Calculated properties

sodium silicide in C2/c, mobile holes (h⁺) by r2SCAN + spin-orbit coupling => Seebeck coefficient (1e+18 cm⁻³ doping, 300 K) 602 μV K⁻¹, Seebeck coefficient (1e+19 cm⁻³ doping, 300 K) 403 μV K⁻¹, Seebeck coefficient (1e+20 cm⁻³ doping, 300 K) 207 μV K⁻¹, Seebeck coefficient (1e+21 cm⁻³ doping, 300 K) 64 μV K⁻¹
K2PbBr4 in Cmmm by r2SCAN shifted to the HSE06 gap + spin-orbit coupling => refractive index extrapolated to infinite wavelength 1.82, optical dielectric constant 3.31, 589 nm refractive index 1.89, long-wavelength Δn 0.052, optical anisotropy Δn (589 nm) 0.065, Abbe no. 15
RuZn8Si7Sb16 in I-4 by HSEsol => magnetic moment 0.00 μB/atom
monoclinic BiVO4(010) with a BaTiF6(10-10) overlayer by r2SCAN+rVV10 => separation work 0.515 J/m^2, shortest distance across the interface 2.51 Å, interface dipole potential -0.280 eV
AgCuHgSiS4 in I-4, temperature: 300, mass of: Hg, mass: 112.4 by Boltzmann equation in r2SCAN+rVV10, with Hg's mass set to 112.4 => average lattice thermal conductivity at room temperature (BTE, r2SCAN) with the atomic mass of one element changed 0.80 W/m·K, maximum directional κL at room temperature from the r2SCAN phonon Boltzmann transport equation with one element's mass modified 0.93 W/m·K, lattice thermal conductivity along the least conductive direction at room temperature (BTE, r2SCAN, one element's atomic mass modified) 0.53 W/m·K, lattice thermal conductivity anisotropy κ_max/κ_min at room temperature with one element's mass changed (BTE, r2SCAN) 1.75, orientationally averaged lattice thermal conductivity κl at room temperature with monoisotopic elements and mass substitution on one species (Peierls–Boltzmann equation, r2SCAN) 0.80 W/m·K, r²SCAN BTE mode-averaged phonon linewidth normalized by frequency at room temperature with mass substitution on one element 5.08 %
Ba2SnS4 in Ama2 by r2SCAN+D3(BJ) => average electron effective mass 0.58 m_0
Y6ScTe8 in Fm-3m by r2SCAN+rVV10 (remark: metallic, and in good metals electrons carry most of the heat) => B/G 1.82, speed of longitudinal sound waves 4.19 km s⁻¹, shear-wave speed cs 2.36 km s⁻¹, vm 2.63 km s⁻¹, θD 251 K, κ_min 0.51 W/m·K
ScHfZn in I4mm by r²SCAN => interband contribution to ε2 at 3 eV 16, interband contribution to ε2 at 5 eV 8.2
NbRhGe in F-43m, P on Ge's site, in the growth that favours it most by r2SCAN with HSE06 band edges (remark: further charges may be stable) => midgap formation energy 0.46 eV
K6O(PO4)Cl in F-43m by r²SCAN => average electron effective mass 0.54 m_0
W2CoRh5 in Amm2 by r2SCAN + spin-orbit coupling => Co orbital magnetic moment (spin quantization axis along b) 0.074 μ_B, Co orbital moment for magnetization along the c axis 0.077 μ_B
wolframite-type nickel tungstate by B3LYP (remark: in its own antiferromagnetic order) => magnetic moment 0.00 μB/atom
LaPdScSe3 in P21/m by HSE => calculated band gap 0.22 eV
D022 vanadium trialuminide in I4/mmm by r2SCANh => spin magnetic moment of V 0.00 μ_B
B2 CoGa in Pm-3m by r²SCAN => N(E) within ~0.4 eV of EF 0.589 states/eV per atom
Mg8Mn3O11 in R-3m by HSE => maximum absolute site-projected moment within Mn spheres 4.25 μ_B